DFT results

Task: estimate the r2SCAN+rVV10 result for trigonal CaSiBr (No. 164).
Answer: net moment 0.00 μB per atom

Task: estimate the DFT-r2SCAN result for orthorhombic Rb3AuSn4 (No. 59).
Answer: net moment 0.00 μB per atom

Task: estimate the DFT-HSE06 result for trigonal potassium azide (KN3) (No. 152).
Answer: net moment 0.00 μB per atom

Task: estimate the r2SCAN+rVV10 result for orthorhombic CsCuZrSe3 (No. 63).
Answer: net moment 0.00 μB per atom